First-principles data

Compound	Space group	Theory	Result
RuCuGa2	P4/mmm	r2SCAN meta-GGA	unit-cell volume (4 atoms) 53.56 Å³
VPt3	P63/mmc	MEAM (force field)	unit cell volume (8 atoms) 115.6 Å³
Ba3SiO	C2/m	r2SCAN+rVV10	unit cell volume 720.2 Å³; number of formula units Z 4; volume per atom 36.01 Å³
NiPd3Ag	C2/c	EAM (force field)	cell volume V 291.7 Å³; number of formula units Z 4